Calculated properties

At the MACE-MPA-0 (machine-learned potential) level, hexagonal NdAuCd in P6₃/mmc, No. 194 shows a unit cell volume (6 atoms) of 147.3 Å³ and a volume per atom of 24.55 Å³.
At the BLYP level, Au in Fm-3m shows a unit cell volume of 77.72 Å³ and a number of atoms in the cell of 4.
According to r2SCANh, triclinic Ca₁₆AuTi₁₅O₄₈ in P1, No. 1 has a unit-cell volume of 892.8 Å³ and a number of formula units Z of 1.
According to LAK, tetragonal Mg₂Pt₅As₂ in P4/mmm, No. 123 (remark: doubtful: it relaxed to a cell whose proportions differ from the given one's by over 8%) has a volume of the unit cell (9 atoms) of 157.9 Å³.
At the r2SCAN+rVV10 level, trigonal Lu₂TeO₆ in P321, No. 150 shows a unit cell volume of 349.6 Å³ and a number of formula units Z of 3.
At the MACE-MPA-0 (machine-learned potential) level, rhombohedral Li₂SbNbO₆ in R3̄, No. 148 shows a unit cell volume (hexagonal axes, Z = 3) of 329.9 Å³.
At the SevenNet-l3i5 (machine-learned potential) level, orthorhombic ZnSnN2 in Pna21 shows a unit cell volume (Z = 4) of 223.3 Å³.
At the PET-MAD-S 1.6 (machine-learned potential) level, monoclinic Ba₂SiTeSe₃ in P2₁/m, No. 11 shows a volume of the unit cell of 453.6 Å³, a number of atoms in the cell of 14 and a volume per atom of 32.40 Å³.
According to r²SCAN, Y2Ru5Ga9 in I4/mmm has a unit cell volume of 504.0 Å³ and a number of atoms in the cell of 32.
At the MACE-MPA-0 (machine-learned potential) level, monoclinic CaAlInO₄ in P2₁/m, No. 11 shows a conventional cell volume (14 atoms) of 179.6 Å³.
At the HSE level, orthorhombic KLi₂Bi in Pmmn, No. 59 shows a volume of the conventional unit cell of 231.7 Å³ and a number of formula units Z of 2.
According to r²SCAN, Y3Cu2Al7 in R-3m has a volume of the unit cell (hexagonal axes) of 658.1 Å³ and a number of atoms in the cell of 36.
According to PET-MAD-S 1.6 (machine-learned potential), orthorhombic ordered Ta₀.₅Nb₀.₅C in Imm2, No. 44 has a conventional cell volume of 93.12 Å³, a number of atoms in the cell of 8 and a volume per atom of 11.64 Å³.
At the GGA-PBEsol level, trigonal In₃Al₃P₂Sb₄ in P3m1, No. 156 shows a unit cell volume (Z = 1) of 344.2 Å³.
At the r²SCAN level, orthorhombic TiPd₆In₅ in Cmmm, No. 65 shows a volume of the unit cell of 411.1 Å³ and a number of formula units Z of 2.
According to GAM, monoclinic La₂Mo₂C₃ in C2/m, No. 12 has a cell volume (14 atoms) of 243.4 Å³ and a volume per atom of 17.38 Å³.
At the PBE+D3(BJ) level, trigonal MgBe₃O₄ in P3m1, No. 156 shows a volume of the unit cell (Z = 1) of 64.59 Å³.
According to optB88-vdW, trigonal ordered GeSTe₀.₅Se₀.₅ in P3m1, No. 156 has a unit-cell volume of 283.9 Å³ and a number of atoms in the cell of 12.
According to r²SCAN, monoclinic RbCu₃Br₄ in P2, No. 3 has a cell volume of 226.7 Å³ and a number of atoms in the cell of 8.
According to GGA-PBE, trigonal ScFeAl₂O₆ in P3̄m1, No. 164 (remark: not the ground state) has a cell volume of 103.4 Å³ and a number of atoms in the cell of 10.
At the r²SCAN level, tetragonal IrWO₄ in I4₁md, No. 109 shows a conventional cell volume (24 atoms) of 268.5 Å³.
According to LDA, tetragonal Cs₃TaNb₂O₉ in P4mm, No. 99 has a unit-cell volume of 252.8 Å³, a number of formula units Z of 1 and a volume per atom of 16.86 Å³.
According to r²SCAN, Ti3VC2Sb2 in P3m1 has a unit cell volume of 116.3 Å³ and a number of formula units Z of 1.
According to r²SCAN, rhombohedral Sr₃ErCrO₆ in R3̄c, No. 167 has a unit-cell volume (hexagonal axes, Z = 6) of 922.7 Å³.
At the r2SCAN+U level, monoclinic Ni₂Pt₅O₁₂ in P2/m, No. 10 shows a unit cell volume (19 atoms) of 231.6 Å³.
According to LDA, cubic AuMgCuZn in F4̄3m, No. 216 has a unit cell volume of 227.8 Å³, a number of atoms in the cell of 16 and a volume per atom of 14.24 Å³.
At the CHGNet 0.3.0 (machine-learned potential) level, trigonal NaAgCdSeS in P3m1, No. 156 shows a unit cell volume (10 atoms) of 236.9 Å³.
According to GGA-PBEsol, trigonal HgGeS in P3m1, No. 156 has a cell volume (3 atoms) of 73.05 Å³.
At the r²SCAN level, Sr3Zn2Al4 in P-6m2 shows a cell volume V of 474.8 Å³ and a number of atoms in the cell of 18.
According to PET-OMat-S (machine-learned potential), orthorhombic CaAg₂GeS₄ in I222, No. 23 has a unit cell volume of 364.5 Å³, a number of formula units Z of 2 and a volume per atom of 22.78 Å³.
According to r²SCAN, ZnTeO4 in P21/c has a cell volume (12 atoms) of 135.5 Å³ and a volume per atom of 11.29 Å³.
At the HSE level, orthorhombic MnFeCoNi₅ in Amm2, No. 38 shows a volume of the conventional unit cell (16 atoms) of 184.3 Å³ and a volume per atom of 11.52 Å³.